Calculated properties

Formula; Symmetry; System; Method; Remark; Result
Sc₇NbB₁₆; P6/mmm; dilute-limit Nb incorporation; r2SCAN; -; "solution energy E_sol of the solute -3.09 eV; dopant solution enthalpy ΔH_sol at the solid solubility limit 0.05 eV; change in supercell volume induced by a single dopant atom -4.0 Å^3"
Pt11GaGe24; P2/m; dilute Ga solute; r2SCAN; with the Ga on Ge; "solution energy E_sol of the solute -0.06 eV; dopant solution enthalpy ΔH_sol at the solid solubility limit 0.37 eV; change in supercell volume induced by a single dopant atom 0.9 Å^3; binding energy E_bind between a dopant atom and a vacancy 0.38 eV"